Within r2SCAN+rVV10, Sr₂AsH (space group P2₁/c, No. 14) is found to have a formation energy relative to the convex hull of 16 meV atom⁻¹, an atomisation energy per atom of 3.44 eV per atom and a ρ of 4.05 g/cm3.
Pm₂CeRb₃S₆ (space group C2/m, No. 12) was studied in r2SCAN+rVV10 (remark: 4f levels left out), where its formation energy relative to the convex hull equals 0.0 meV atom⁻¹, its ρ equals 4.21 g/cm3 and its total magnetic moment without the Pm 4f contribution equals 1 μB per formula unit.
BeSO₄·4H₂O (space group I4̄c2, No. 120) was studied in r2SCAN+rVV10, where its formation energy relative to the convex hull equals 0.0 meV atom⁻¹, its atomisation energy per atom equals 4.10 eV per atom and its ρ equals 1.76 g/cm3. In the lab, BeSO4·4H2O (I-4c2) shows a density of 1.7 g/cm³ (283 K).
Rb3LaSm2Te6 (space group C2/m) was studied in r2SCAN+rVV10 (remark: 4f levels left out), where its formation energy relative to the convex hull equals 2 meV atom⁻¹ and its ρ equals 5.22 g/cm3.
Within r2SCAN+U, PtCu₂Y₂Sr₂BaO₁₀ (space group Cm, No. 8) is found to have a formation energy relative to the convex hull of 14 meV atom⁻¹, a ρ of 6.51 g/cm3 and a formation energy E_f calculated with spin–orbit coupling (SOC) of -2.504 eV per atom.
PdKF₃ (space group Pm3̄m, No. 221) was studied in r2SCAN, where its formation energy relative to the convex hull equals 7 meV atom⁻¹, its atomisation energy per atom equals 3.64 eV per atom and its ρ equals 4.34 g/cm3. Measurements on PdKF3 (orthorhombic, GdFeO3 type, Pnma) find a density of 4.4 g/cm³ (calculated from X-ray cell).
KLi3Fe(C2O4)3 (space group C2/c) was studied in r2SCAN+U, where its formation energy relative to the convex hull equals 61 meV atom⁻¹ and its ρ equals 2.24 g/cm3.
NaBiZnCl6 (space group P-31c) was studied in r2SCAN+rVV10, where its formation energy relative to the convex hull equals 18 meV atom⁻¹, its atomisation energy per atom equals 2.96 eV per atom, its ρ equals 3.73 g/cm3 and its formation energy E_f calculated with spin–orbit coupling (SOC) equals -1.435 eV per atom.
Ru₂HgO₆ (space group P3̄1m, No. 162) was studied in r2SCAN, where its formation energy relative to the convex hull equals 36 meV atom⁻¹, its atomisation energy per atom equals 4.24 eV per atom, its ρ equals 7.41 g/cm3 and its formation energy E_f calculated with spin–orbit coupling (SOC) equals -0.888 eV per atom.
Within r2SCAN, BiNaO₂ (space group P2/c, No. 13) is found to have a formation energy relative to the convex hull of 0.0 meV atom⁻¹, an atomisation energy per atom of 3.73 eV per atom, a ρ of 7.02 g/cm3 and a formation energy E_f calculated with spin–orbit coupling (SOC) of -1.380 eV per atom.
Within r2SCAN, Mn₄P₆N₁₂S (space group I4̄3m, No. 217) is found to have a formation energy relative to the convex hull of 0.0 meV atom⁻¹, an atomisation energy per atom of 4.82 eV per atom and a ρ of 3.51 g/cm3.
Within r2SCAN, GaTl₂LiF₆ (space group Fm3̄m, No. 225) is found to have a formation energy relative to the convex hull of 10 meV atom⁻¹, an atomisation energy per atom of 4.00 eV per atom, a ρ of 7.20 g/cm3 and a formation energy E_f calculated with spin–orbit coupling (SOC) of -2.570 eV per atom.
C20H16Cl2N2O4Zn2 (space group P-1) was studied in r2SCAN+rVV10, where its formation energy relative to the convex hull equals 171 meV atom⁻¹, its atomisation energy per atom equals 5.08 eV per atom and its ρ equals 1.90 g/cm3.
CsHgBeF6 (space group C2) was studied in r2SCAN, where its formation energy relative to the convex hull equals 39 meV atom⁻¹, its atomisation energy per atom equals 3.55 eV per atom, its ρ equals 4.76 g/cm3 and its formation energy E_f calculated with spin–orbit coupling (SOC) equals -2.423 eV per atom.
Within r2SCAN, Al₂K₂Sb₂O₇ (space group P3̄m1, No. 164) is found to have a formation energy relative to the convex hull of 0.0 meV atom⁻¹, an atomisation energy per atom of 4.94 eV per atom, a ρ of 3.64 g/cm3 and a formation energy E_f calculated with spin–orbit coupling (SOC) of -2.333 eV per atom.